DFT results

r2SCAN gives Ba₂PbSrTe₄ (P2/m) an average nearest-neighbor distance at the 6-coordinate Te site of 3.425 Å.